Computed values

According to DFT-r2SCAN, Sn migration by the interstitial mechanism in InGaAs2 (ordered zinc-blende, charge +2) (remark: In r2SCAN a form with the displaced host atom further from the guest, or the host further rearranged, lies up to 0.1 eV below the lowest compact form) has an activation energy for migration in the (0 0 1) plane of 0.89 eV.
According to DFT-HSE06, Cr<sub>5</sub>Te<sub>6</sub> (P-31c, #163) has a computed band gap in one spin channel of 1.51 eV.
At the DFT-r2SCAN level, Ga<sub>3</sub>K<sub>2</sub> (I4/mmm, #139) shows a mean K Bader volume of 23.4 Å3 and a mean Ga Bader volume of 29.9 Å3.
At the DFT-r2SCAN level, Co<sub>2</sub>In<sub>5</sub>Y (Immm, #71) shows a Weiss constant θ of 86 K.
According to DFT-r2SCAN, Ge<sub>2</sub>Lu<sub>6</sub>PtSi<sub>8</sub> (Pmm2, #25) has an enthalpy of formation of -0.7 eV per atom.
At the r²SCAN and HSE06 level, CrO<sub>6</sub>SeSr (C2, #5) shows a C11 of 273 GPa, a C12 of 110 GPa, a C13 of 58.5 GPa, a C22 of 252 GPa, a C23 of 54.8 GPa and a C33 of 137 GPa.
At the DFT-r2SCAN level, YSc2O4 (Cmcm) shows a R(450 nm) of 4 %, a R(550 nm) of 16 %, a R(633 nm) of 37 % and a R(650 nm) of 40 %.
At the DFT-r2SCAN level, Hf6As2S (C2/m) shows a 400–700 nm absorption cross section per volume of a sphere in water in the small-particle limit of 14 μm²/μm³ and a 700–1350 nm absorption cross section per volume of a sphere in water in the small-particle limit of 5.1 μm²/μm³.
At the SevenNet-l3i5 (machine-learned potential) level, Hf<sub>2</sub>NbO<sub>8</sub>Ti (Cm, #8) (-2.4% uniaxial strain parallel to [001]) shows an E<sub>strain</sub> of 4.865 meV/atom and a uniaxial stress σ (positive in tension) of -4.798 GPa.
According to DFT-r2SCAN, W3CoB4 (Pmm2) has a DOS at the Fermi level of 0.34 per eV per atom.
According to r²SCAN+rVV10, AsCdCl<sub>6</sub>Tl (P312, #149) has an energy above hull (E<sub>hull</sub>) of 79 meV/atom, a cohesive energy E<sub>c</sub> of 2.71 eV per atom, a ρ of 3.84 g/cm3 and a spin-orbit-corrected formation energy per atom of -1.068 eV per atom.
According to r²SCAN+U, NiO<sub>10</sub>U<sub>3</sub> (P-1, #2) (300 K) has a phonon thermal conductivity in the a direction inside one 100 nm grain of 3.4 W/(m·K), an intragrain lattice thermal conductivity along b for a grain size of 100 nm of 3.9 W/(m·K) and an intragrain lattice thermal conductivity along c for a grain size of 100 nm of 3.1 W/(m·K).
At the DFT-r2SCAN level, Al<sub>2</sub>AuCaZn (I4mm, #107) shows a plasma frequency of 6.27 eV, a square root of the mean-square Fermi velocity of 8.85 ×10⁵ m/s, a ρλ of 11.4 ×10⁻¹⁶ Ω m², a plasma frequency along the direction where it is lowest of 6.02 eV, a maximum plasma frequency of 6.39 eV and a resistivity scaling figure of merit ρλ for the best axis of 10.6 ×10⁻¹⁶ Ω m².
At the DFT-r2SCAN level, As<sub>2</sub>AuCa<sub>2</sub>Pd (P-6m2, #187) shows an imaginary part of the interband dielectric function at 0.5 eV of 0.69, an imaginary part of the interband dielectric function at 0.75 eV of 15, an imaginary part of the interband dielectric function at 1 eV of 13, an imaginary part of the interband dielectric function at 1.25 eV of 9.0, an imaginary part of the interband dielectric function at 1.5 eV of 7.1 and an imaginary part of the interband dielectric function at 2 eV of 11.
According to DFT-r2SCAN, CuGa<sub>2</sub>Pd (P4/mmm, #123) has an imaginary part of the interband dielectric function at 0.5 eV of 35, an imaginary part of the interband dielectric function at 0.75 eV of 35, an imaginary part of the interband dielectric function at 1 eV of 49, an imaginary part of the interband dielectric function at 1.25 eV of 35, an imaginary part of the interband dielectric function at 1.5 eV of 27 and an imaginary part of the interband dielectric function at 2 eV of 18.
At the r²SCAN with HSE06 band edges level, the Mg interstitial (Mg<sub>i</sub>) in cubic diamond (C) (remark: further charges may be stable) shows an emission FWHM at 300 K for electron capture in charge state +2 of 0.67 eV.
At the PET-OMAD-S (machine-learned potential) level, Ag<sub>2</sub>CaSe<sub>2</sub> (P-3m1, #164) shows a c<sub>44</sub> of 21.48 GPa, a VRH Poisson's ratio of 0.336, a speed of sound (longitudinal, polycrystalline) of 3.697 km s⁻¹, a polycrystalline shear wave velocity of 1.840 km s⁻¹ and a θ<sub>D</sub>^el of 218.7 K.
At the r²SCAN+rVV10 level, La10Ga5Cl4 (I4/mcm) shows a bulk modulus B<sub>0</sub> of 48 GPa.
According to PBEsol+DMFT at 600 K with a fixed double counting, paramagnetic, NbFe2C2 (P-3m1) (double counting: fixed, bands: pbesol, kelvin: 600) has a DMFT-calculated electronic gap of the paramagnet of 0.0 eV, a DMFT mass enhancement of 1.66, a DMFT electronic specific heat coefficient per formula unit of 21.7 mJ/(mol K²), a maximum persistent local moment μ<sub>loc</sub> (one Cartesian component, paramagnetic DMFT) of 0.58 μ_B and a largest equal-time local moment along one axis in DMFT of 1.85 μ_B.
At the DFT-r2SCAN level, Ga<sub>3</sub>RhSc<sub>4</sub> (Pmm2, #25) shows a mean Sc Bader volume of 12.2 Å3, a mean Rh Bader volume of 27.1 Å3 and a mean Ga Bader volume of 25.4 Å3.
At the r²SCAN+rVV10 level, InS<sub>4</sub>Sb (P2/m, #10) (600 K) shows a phonon thermal conductivity in the a direction inside one 100 nm grain of 3.5 W/(m·K), an intragrain lattice thermal conductivity along b for a grain size of 100 nm of 4.1 W/(m·K) and an intragrain lattice thermal conductivity along c for a grain size of 100 nm of 0.58 W/(m·K).
According to DFT-r2SCAN, BaSr6Ca (Pm-3) (remark: metallic, and in good metals electrons carry most of the heat) has a Pugh ratio (K/G) of 1.75, a longitudinal sound velocity of 2.77 km s⁻¹, a shear sound velocity of 1.58 km s⁻¹, an average elastic wave velocity v<sub>m</sub> of 1.75 km s⁻¹, a Debye characteristic temperature of 136 K and a glass limit of κ<sub>lat</sub> of 0.22 W/(m·K).
According to DFT-r2SCAN, C<sub>3</sub>ScTi<sub>6</sub> (R-3m, #166) has an enthalpy of formation of -0.6 eV per atom.
At the DFT-r2SCAN level, NbNiV (Imma, #74) shows a 400–700 nm absorption cross section per volume of a sphere in water in the small-particle limit of 11 μm²/μm³ and a 700–1350 nm absorption cross section per volume of a sphere in water in the small-particle limit of 3.6 μm²/μm³.
At the DFT-r2SCAN level, AgCe3GeS7 (#173) shows an effective electron mass in the c direction of 18 m_0.
At the DFT-r2SCAN level, Ge<sub>2</sub>Pd<sub>3</sub>Sc<sub>2</sub> (C2/m, #12) (remark: metallic, and in good metals electrons carry most of the heat) shows a Pugh ratio (K/G) of 2.67, a longitudinal sound velocity of 4.89 km s⁻¹, a shear sound velocity of 2.45 km s⁻¹, an average elastic wave velocity v<sub>m</sub> of 2.74 km s⁻¹, a Debye characteristic temperature of 318 K and a glass limit of κ<sub>lat</sub> of 0.82 W/(m·K).
According to DFT-HSE06, P-4m2 InGaP2(100) [zincblende (110)] on Fd-3m Si(110), fit 3 (remark: not checked against measurements) has a valence band offset (InGaP<sub>2</sub> relative to Si) of -0.19 eV and a conduction band offset (InGaP<sub>2</sub> relative to Si) of 0.48 eV.
According to r²SCAN+rVV10 and r²SCAN, CuInSe<sub>2</sub> (I-42m, #121) has a frequency of the strongest Raman-active phonon of 162 1/cm, a percentage of the total Raman spectral area in the strongest line of 57, a Raman scattering efficiency S of the strongest mode of 4400 ×10⁻⁹ per cm per sr, a Raman scattering efficiency dS/dΩ summed over all modes of 7600 ×10⁻⁹ per cm per sr and a ⟨ε<sub>∞</sub>⟩ of 6.94. As measured, CuInSe2 (chalcopyrite, I-42d) has an electronic permittivity of 8.1 (300 K).
At the r²SCAN with HSE06 band edges level, the O vacancy (V<sub>O</sub>) in wolframite-type GaO<sub>4</sub>Ta (P2/c, #13) (Wyckoff position 4g (0.23, 0.11, 0.92)) shows a transition level ε(0/2+) measured from the VBM of 3.61 eV, a transition level ε(0/2+) measured down from the CBM of 1.53 eV, a transition level ε(-/0) measured from the VBM of 4.73 eV, a transition level ε(-/0) measured down from the CBM of 0.41 eV, a transition level ε(2-/-) measured from the VBM of 4.84 eV and a transition level ε(2-/-) measured down from the CBM of 0.30 eV.
At the DFT-r2SCAN level, SSe<sub>2</sub>Zn<sub>3</sub> (Cc, #9) (600 K) shows a frequency below which phonons contribute 50% of κ<sub>L</sub> of 38 1/cm and a frequency below which phonons contribute 90% of κ<sub>L</sub> of 87 1/cm.
According to DFT-r2SCAN, Al<sub>2</sub>O<sub>7</sub>Sb<sub>2</sub>Sr (R32, #155) has a conduction-band effective mass of 0.88 m_0.
According to r²SCAN+rVV10, Cl<sub>9</sub>Cs<sub>3</sub>Pu<sub>2</sub>Tl (C2/m, #12) has a magnitude of the spin contribution to the plutonium magnetic moment in the presence of SOC of 4.88 μ_B and a spin contribution to the total magnetic moment with SOC of 10.71 μB per formula unit.